Simulation summary

| Crystal | Symmetry | Method | Remark | Result |
|---|---|---|---|---|
| AgHoO2 | R-3m | DFT (r2SCAN) | not the ground state | unit cell volume (hexagonal axes) 169.9 Å³; number of atoms in the cell 12 |
| Cs2TeSe3 | P21/c, monoclinic | r2SCAN+rVV10 | - | unit cell volume 970.3 Å³; number of atoms in the cell 24; volume per atom 40.43 Å³ |
| Ni3Sn-type lanthanum trialuminide | P63/mmc, hexagonal | DFT-PBEsol | - | unit cell volume (Z = 2) 173.4 Å³; volume per atom 21.68 Å³ |
| In2Mg2LaCa2 | R-3m, rhombohedral | DFT (r2SCAN) | - | unit cell volume (hexagonal axes, Z = 3) 625.6 Å³ |
| SnTaTiHf | P4mm, tetragonal | hybrid DFT (HSE06) | - | unit cell volume (Z = 1) 77.50 Å³; volume per atom 19.38 Å³ |
| TiNiSi-type CoMnSi | - | DFT-PBE | - | unit cell volume (Z = 4) 143.1 Å³ |
| AuRbF6 | R-3, rhombohedral | vdW-DF-C09 | - | unit cell volume (hexagonal axes, Z = 3) 367.0 Å³; volume per atom 15.29 Å³ |
| AlAgSr6 | I4/mmm, tetragonal | DFT (r2SCAN) | - | unit cell volume (Z = 2) 684.8 Å³ |
| Ca2CuO3 | Immm | optB88-vdW | - | unit cell volume 153.0 Å³; number of atoms in the cell 12 |
| Lu2Ba3S6 | I4/mmm, tetragonal | DFT (r2SCAN) | - | unit cell volume 646.9 Å³; number of formula units Z 2 |
| SnInK | F-43m, cubic | PET-MAD-S 1.6 (machine-learned potential) | - | unit cell volume (Z = 4) 403.3 Å³ |
| pyrochlore yttrium dititanate | - | DFT-PBE | - | unit cell volume (Z = 8) 1048 Å³ |